[PBEsol+DMFT] NbSn (I4/mmm): electronic heat capacity coefficient γ = 4.324 mJ/(mol K²)
[PBEsol+DMFT] TiIrAs (P-62m): electronic heat capacity coefficient γ = 7.164 mJ/(mol K²)
[DFT-r2SCAN] PaPdPN (P4/nmm): energy above hull = 3 meV/atom, cohesive energy = 6.03 eV/atom, states at Fermi level = 0.96 per eV per atom, unenhanced Sommerfeld coefficient = 9.04 mJ/(mol K²), density = 10.16 g/cm³, formation energy with spin-orbit coupling = -1.386 eV/atom
[DFT-r2SCAN] V10Si6B (P-31m): energy above hull = 0.0 meV/atom, cohesive energy = 5.43 eV/atom, states at Fermi level = 0.58 per eV per atom, unenhanced Sommerfeld coefficient = 23.3 mJ/(mol K²), density = 5.42 g/cm³
[r2SCAN+rVV10] Tl3Ce3GeS8 (R-3m): energy above hull = 121 meV/atom, cohesive energy = 4.59 eV/atom, states at Fermi level = 0.91 per eV per atom, unenhanced Sommerfeld coefficient = 32.2 mJ/(mol K²), density = 5.41 g/cm³, formation energy with spin-orbit coupling = -1.311 eV/atom
[r2SCAN+rVV10] YTeF (P4/nmm): vibrational entropy (50 K) = 10.8 J/(mol K), vibrational entropy (100 K) = 35.4 J/(mol K), vibrational entropy (200 K) = 75.9 J/(mol K), vibrational entropy (298 K) = 103.2 J/(mol K), vibrational entropy (600 K) = 153.9 J/(mol K), vibrational entropy (1000 K) = 191.7 J/(mol K)
[DFT-r2SCAN] Sc3IrAl3Ge2 (P-62m): energy above hull = 0.0 meV/atom, cohesive energy = 5.15 eV/atom, states at Fermi level = 0.27 per eV per atom, unenhanced Sommerfeld coefficient = 5.76 mJ/(mol K²), density = 5.86 g/cm³, formation energy with spin-orbit coupling = -0.957 eV/atom
[PBEsol+DMFT] Ti3GeO (Pm-3m): electronic heat capacity coefficient γ = 29.375 mJ/(mol K²)